DFT results

DFT-r2SCAN gives BiNF3 in No. 15 a volume of the conventional unit cell of 682.4 Å³ and a number of formula units Z of 8. DFT-r2SCAN predicts that Sc2Ir in Fd-3m has a volume of the conventional unit cell of 1848 Å³ and a number of atoms in the cell of 96. r2SCAN+SOC gives Zr2PdAs3 in No. 115 a unit-cell volume of 113.3 Å³ and a number of formula units Z of 1. optB88-vdW predicts that cubic Laves phase LaRu2 has a volume of the unit cell (Z = 8) of 458.4 Å³. SevenNet-0 (machine-learned potential) predicts that Sc6P3TeSe2 in No. 12 has a conventional cell volume (24 atoms) of 493.8 Å³. DFT-r2SCAN predicts that In5GaSb6 in No. 12 has a volume of the unit cell of 660.3 Å³ and a number of formula units Z of 2. DFT-r2SCAN predicts that MgAu2Sn3Bi3 in R3m has a cell volume (hexagonal axes, Z = 3) of 752.5 Å³. DFT-PBE predicts that InAlO3 in No. 140 has a unit-cell volume (20 atoms) of 205.4 Å³. DFT-r2SCAN gives Al4As3Sb in No. 115 a cell volume V of 195.5 Å³ and a number of atoms in the cell of 8. PET-MAD-S 1.6+D3(BJ) (machine-learned potential) gives KNbS3 in No. 160 a volume of the conventional unit cell (hexagonal axes) of 349.2 Å³ and a number of atoms in the cell of 15. r2SCAN+rVV10 gives Th3AsSe2 in No. 15 a cell volume of 631.0 Å³, a number of formula units Z of 4 and a volume per atom of 26.29 Å³. DFT-r2SCAN gives Li2PdPt in No. 164 a volume of the conventional unit cell (4 atoms) of 54.48 Å³ and a volume per atom of 13.62 Å³. SCAN+rVV10 gives Pb3SnO in No. 221 a cell volume V (Z = 1) of 125.8 Å³. DFT-PBE predicts that Te5S3 in No. 221 has a volume of the unit cell of 214.6 Å³ and a number of formula units Z of 1. DFT-PBE gives C15 lanthanum dialuminide a cell volume V (Z = 8) of 546.1 Å³. DFT-r2SCAN gives Sr2Au3Al4As in No. 115 a unit-cell volume (10 atoms) of 213.4 Å³.